DFT (r2SCAN) predicts that HfPd2Au4 [C2/m] has a volume of 18.2 Å³/atom. DFT-LDA predicts that Au4InSn3 [Pmm2] has a volume of 21.9 Å³/atom. DFT (r2SCAN) gives NbTi4N5 [I4/mmm] a volume of 9.8 Å³/atom. r2SCAN+rVV10 gives In4SnBr6 [P4/mnc] a volume of 31.5 Å³/atom.